Computed values

Calculations on Pt₃Te₄ (0001)/SrSb₂O₆ (101̄1) with r2SCAN+rVV10 with HSE06 band edges (remark: this method failed a lab check: a barrier's change between two metals on one substrate) yield an electron Schottky barrier of 1.46 eV and a hole Schottky barrier of 3.39 eV.